Computed values

## titanium cobalt silicide (TiCoSi) (Pnma, orthorhombic)
r²SCAN results
ħω_p: 1.64 eV
√⟨v_F²⟩: 1.71 ×10⁵ m/s
ρλ: 33.4 ×10⁻¹⁶ Ω m²
minimum plasma frequency: 1.57 eV
maximum plasma energy ħω_p: 1.68 eV
ρλ product along the best axis: 31.6 ×10⁻¹⁶ Ω m²